We ran DFT-r2SCAN on ZnSeO₃ (space group No. 61) and found that its distance to the next valence band is 0.00 eV.

When Sc4Rh2PtAu (space group R-3m) is calculated with DFT-r2SCAN, the field gradient Vzz (Rh) is -0.43 ×10²¹ V/m² and the field gradient's asymmetry (Rh) is 0.00.